Computed values

orthorhombic K2GaB5O10·4H2O in C2221, orthorhombic by DFT-r2SCAN → average QTAIM atomic volume of K 20.4 Å³, average QTAIM atomic volume of Ga 8.6 Å³, average QTAIM atomic volume of H 2.4 Å³, average QTAIM atomic volume of B 1.6 Å³, average QTAIM atomic volume of O 17.7 Å³